Simulation summary

Na2NdBiSb [P4/nmm] by PET-OMat-S (machine-learned potential) -> cell volume 305.3 Å³, number of atoms in the cell 10
NaAgGeS3 [P2_1] by PBE -> cell volume (Z = 2) 293.8 Å³, volume per atom 24.48 Å³
Li2AuAl3 [P3m1] by PBEsol -> cell volume 93.54 Å³, number of atoms in the cell 6
boron subphosphide (B6P) [R-3m] by PET-OMat-S (machine-learned potential) -> cell volume (hexagonal axes, 42 atoms) 368.1 Å³
Ti2CO2 [I-4m2] by PBEsol -> cell volume (Z = 2) 126.2 Å³
antiperovskite lithium oxychloride by r2SCAN -> cell volume (Z = 1) 57.05 Å³, volume per atom 11.41 Å³
CuHg2PCl2 [I-42d] by HSE06 -> cell volume 643.0 Å³, number of formula units Z 4
Cd4Ta2O9 [P-3c1] by r2SCAN -> cell volume 390.3 Å³, number of formula units Z 2
ErPtO2 [R-3m] by SevenNet-0 (machine-learned potential) -> cell volume (hexagonal axes) 191.4 Å³, number of formula units Z 3
ScYN2 [P3m1] by PBE -> cell volume 157.4 Å³, number of formula units Z 3
barium calcium carbonate (BaCa(CO3)2) [R3m] by r2SCAN -> cell volume (hexagonal axes) 399.9 Å³, number of atoms in the cell 30, volume per atom 13.33 Å³
Lu3TiH8 [Pm-3m] by PBE -> cell volume (Z = 1) 115.3 Å³, volume per atom 9.611 Å³
Cs2KSbF6 [Fm-3m] by PET-OMAD-S (machine-learned potential) -> cell volume (Z = 4) 847.6 Å³
BeCu2GeSeS3 [Cm] by r2SCAN+rVV10 -> cell volume (16 atoms) 282.9 Å³
GdMnGe2O7 [Cmme] by r2SCAN+U -> cell volume 505.6 Å³, number of atoms in the cell 44
dicalcium ruthenate (Ca2RuO4) [Cmce] by r2SCAN -> cell volume (Z = 4) 347.8 Å³
barium iridate (BaIrO3) [P6_3mc] by r2SCAN -> cell volume (10 atoms) 147.4 Å³, volume per atom 14.74 Å³
NaBiSe2 [R-3m] by r2SCAN -> cell volume (hexagonal axes, 12 atoms) 322.9 Å³, volume per atom 26.91 Å³
ScCu5Sb [P4/mmm] by PBEsol -> cell volume (7 atoms) 107.8 Å³
LiCoBr4 [I-4] by r2SCAN -> cell volume (Z = 2) 373.1 Å³, volume per atom 31.09 Å³
Sr3ScTa2O9 [P-3m1] by r2SCAN -> cell volume (15 atoms) 198.2 Å³, volume per atom 13.21 Å³
RuIr [P-6m2] by MACE-MPA-0 (machine-learned potential) -> cell volume 28.20 Å³, number of formula units Z 1
W2Rh2C [R-3m] by PBEsol -> cell volume (hexagonal axes, 15 atoms) 192.6 Å³
La2Ni2I [C2] by r2SCAN -> cell volume 263.4 Å³, number of formula units Z 2, volume per atom 26.34 Å³
MgYInCu [F-43m] by PET-OMat-S (machine-learned potential) -> cell volume (16 atoms) 340.2 Å³, volume per atom 21.26 Å³
LaWN3 [C2/c] by r2SCAN -> cell volume 662.8 Å³, number of atoms in the cell 40
gallium niobate (GaNbO4) [C2/m] by PET-OMAD-S+D3(BJ) (machine-learned potential) -> cell volume 295.7 Å³, number of formula units Z 4
CaCdGe [P4/nmm] by r2SCAN -> cell volume (6 atoms) 142.2 Å³, volume per atom 23.70 Å³
MnCoIr2 [P63/mmc] by r2SCAN -> cell volume 107.9 Å³, number of formula units Z 2
Y2ScAlN4 [Pmm2] by PBE -> cell volume 116.3 Å³, number of atoms in the cell 8
CoLa2C2 [I4/mmm] by PBEsol -> cell volume (10 atoms) 179.1 Å³
gallium(III) sulfide (Ga2S3) [R-3c] by PET-MAD-S 1.6+D3(BJ) (machine-learned potential) -> cell volume (hexagonal axes, Z = 6) 536.7 Å³